Calculated properties

r2SCAN+rVV10 with HSE06 band edges gives the tellurium vacancy (V_{Te}) in monoclinic BiGaTe (space group Cm) (crystallographic site 2a located at 0.78, 0, 0.21) an E_ZPL (hole capture, initial charge -1) of 0.84 eV, a reorganisation energy λ for hole capture by a centre of charge -1 of 0.16 eV, a mean phonon energy ħω for hole capture at q = -1 of 15 meV, a lower bound on the electron–phonon coupling strength (Huang–Rhys S) for hole capture at defect charge -1 of 11.1, a classical nonradiative hole-trapping barrier (defect charge -1 before capture) of 0.71 eV and an emission peak energy for radiative hole capture in charge state -1 of 0.68 eV.

DFT (r2SCAN) gives rhombohedral Mg2PtGaO6 (space group R3) a formation energy per atom of -1.8 eV/atom.

hybrid DFT (HSE06) gives tetragonal SrMg2Bi2 (space group I4/mmm) (biaxially strained by +2% in the (001) plane) a length of lattice vector a of 4.653 angstrom, a c of 14.76 angstrom, a crystal density of 5.759 g/cm3, a nearest-neighbor distance averaged over all atoms of 3.130 angstrom, a distance from strontium to the closest atom in its first coordination shell of 3.773 angstrom and a first-shell Sr bond distance (max.) of 3.773 angstrom.

r2SCAN+rVV10 predicts that monoclinic C2H3ClCu2N4S (space group C2/c) has an energy above the hull (EAH) of 311 meV/atom, a cohesive energy of the solid of 4.19 eV/atom and a crystal density of 2.80 g/cm3.

DFT (r2SCAN) predicts that BaVS3 (space group Cc) has a vibrational free energy at 50 K of 37 meV/atom, a vibrational free energy at 100 K of 32 meV/atom, a vibrational free energy at 200 K of 14 meV/atom, a vibrational free energy at 298 K of -15 meV/atom, a vibrational free energy at 600 K of -146 meV/atom and a vibrational free energy at 1000 K of -377 meV/atom.

DFT (r2SCAN) gives GaCr4Se8 (space group F-43m) a closest Ga–Se contact distance of 2.42 angstrom and a closest Cr–Se contact distance of 2.47 angstrom.

HISS predicts that Cs2Li2PtO4 (space group C2/m) has a calculated direct gap E_g,dir of 3.538 eV.

hybrid DFT (HSE06) gives the Ge 3d5/2 core level of Ge8Se7S (space group P-1) a binding energy relative to the valence band maximum of 29.25 eV.

DFT (r2SCAN) gives triclinic Ba2(C3O3N3)(OCN) (space group P-1) a square root of the a-axis mean-square displacement of Ba at 298 K of 0.103 angstrom, an rms displacement of Ba along the b axis at 298 K of 0.097 angstrom, a u_rms of Ba along c at 298 K of 0.122 angstrom, a square root of the a-axis mean-square displacement of C at 298 K of 0.098 angstrom, an rms displacement of C along the b axis at 298 K of 0.097 angstrom and a u_rms of C along c at 298 K of 0.118 angstrom.

r2SCAN+rVV10 with HSE06 band edges gives Tb on K's site in CsKZrS3 (space group C2/c) (in the growth that favours it most) (remark: further charges may be stable) a defect formation energy at the valence band maximum (q = +2) of -2.53 eV and a defect formation energy at the valence band maximum (q = +1) of -0.57 eV.

DFT (r2SCAN) predicts that tetragonal TiAl3 (space group I4/mmm) has a single-axis rms displacement u_rms (Ti, 298 K) of 0.060 angstrom and a single-axis rms displacement u_rms (Al, 298 K) of 0.073 angstrom.

DFT (r2SCAN) predicts that tetragonal ZrTiPd (space group I4mm) has a Drude plasma energy ħΩ_p of 4.14 eV, a Fermi-surface rms average of v_F of 3.89 ×10⁵ m/s, a product of resistivity and mean free path of 12.4 ×10⁻¹⁶ Ω m², a plasma frequency along the direction where it is lowest of 3.79 eV, a max. plasma freq. of 4.31 eV and a resistivity × MFP along the best axis of 11.8 ×10⁻¹⁶ Ω m².

PET-OMat-S (machine-learned potential) gives rhombohedral CsBiIn2Br6 (space group R3) a lowest zone-center optical phonon frequency (negative if imaginary) of 24.36 1/cm.

DFT (r2SCAN) predicts that hexagonal Ta2V3Cu (space group P63/mmc) has an orbital-resolved DOS at E_F for Ta 5d (eV⁻¹ per Ta atom) of 0.62, an orbital-resolved DOS at E_F for V 3d (eV⁻¹ per V atom) of 1.02 and an orbital-resolved DOS at E_F for Cu 3d (eV⁻¹ per Cu atom) of 0.21.

r2SCAN+rVV10 gives monoclinic ZrVSbO7 (space group P21/c) a formation energy per atom of -2.5 eV/atom.

r2SCAN+rVV10 predicts that MnTa7Nb8S8 (space group P4mm) has a modulus of rigidity of 72 GPa and an E of 176 GPa.

r2SCAN+rVV10 predicts that monoclinic Rb2CeSnTe4 (space group P2/m) has a formation energy per atom of -1.1 eV/atom.

DFT (r2SCAN) gives FePd3Pt4 (space group I4/mmm) a Drude plasma energy ħΩ_p of 5.31 eV, a Fermi-surface rms average of v_F of 4.91 ×10⁵ m/s, a product of resistivity and mean free path of 10.3 ×10⁻¹⁶ Ω m², a plasma frequency along the direction where it is lowest of 4.14 eV, a max. plasma freq. of 5.80 eV and a resistivity × MFP along the best axis of 8.79 ×10⁻¹⁶ Ω m².

r2SCAN+rVV10 with HSE06 band edges gives a thallium-on-bismuth antisite (Tl_{Bi}) in rhombohedral TlBiTe2 (space group R-3m) (at the defect's most favorable μ limit) (remark: further charges may be stable) a defect formation energy at the valence band maximum (q = 0) of 0.61 eV, a defect formation energy at the valence band maximum (q = -1) of 0.67 eV and a defect formation energy at the valence band maximum (q = -2) of 0.73 eV.

r2SCAN+rVV10 gives hexagonal ThTe2 (space group P-62m) a modulus of rigidity of 28 GPa and an E of 75 GPa.

r2SCAN+U gives triclinic Co2Mn3Ti(PO4)6 (space group P1) an electric field gradient V_zz at Ti of -0.83 ×10²¹ V/m², an asymmetry parameter of the electric field gradient at Ti of 0.08, a magnitude of C_Q(Ti) of 4.93 MHz and a highest Ti NQR frequency of 1.06 MHz.

r2SCAN+U gives CaCoSi4O10 (space group Ccce) an opposite-spin valence band edge below the VBM of 0.33 eV and a spin splitting between the conduction band edges of 0.79 eV.

DFT-PBEsol predicts that zirconium substituting for calcium (Zr_{Ca}) (next to 4 Au and 3 Pt) in orthorhombic Ca2PtAu (space group Amm2) (substitution level 1/12) has a density of states N(E) averaged over approximately E_F ± 0.4 eV of 0.452 states/eV per atom.

hybrid DFT (HSE06) predicts that trigonal Ni7Au2 (space group P-31m) has a density of states N(E) averaged over approximately E_F ± 0.4 eV of 0.296 states/eV per atom, a spin polarization near E_F of -41.02 % and a maximum atom-resolved spin moment of 0.961 μB.

WC predicts that tetragonal Ni2CuSn (space group I4/mmm) (biaxially strained by -1% in the (001) plane) has a calculated E_gap of 0.0 eV.

r2SCAN+U gives rhombohedral ScAlCr2O6 (space group R3) a modulus of rigidity of 117 GPa, an E of 299 GPa, a Poisson ratio (ν) of 0.28, a crystal density of 4.56 g/cm3, a bulk modulus (K) of 226 GPa and an A_U of 0.09.

r2SCAN+U+rVV10 gives the rhombohedral Cs4MnCl6(11-20) surface (space group R-3c) an E_surf of 0.2 J/m2.

DFT (r2SCAN) predicts that the D019 Ti3In(10-11) surface (terminated by TiIn over 2 Ti) has a half the trace of the surface stress tensor (tensile positive) of 1.9 N/m.

r2SCAN+rVV10 gives SiO2(001) [P41212] with a cubic ZnS(100) overlayer a shortest nearest-neighbour distance across the interface of 1.87 angstrom.

DFT (r2SCAN) gives CrRu5 (space group Cm) an electric field gradient V_zz at Cr of -0.76 ×10²¹ V/m², an asymmetry parameter of the electric field gradient at Cr of 0.68, a magnitude of C_Q(Cr) of 2.75 MHz and a highest Cr NQR frequency of 1.48 MHz.

r2SCAN+U predicts that trigonal CrMoO3 (space group P-3) has a calculated E_gap of 2.3 eV.

DFT (r2SCAN) gives monoclinic Sr3AuSn3 (space group C2/m) an Au 5d orbital occupancy per atom of 9.7, a mean energy of the filled gold 5d states measured from the Fermi level of -4.53 eV, a Sn 5s orbital occupancy per atom of 1.6, a mean energy of the filled tin 5s states measured from the Fermi level of -7.20 eV, a Sn 5p orbital occupancy per atom of 3.6 and a mean energy of the filled tin 5p states measured from the Fermi level of -1.91 eV.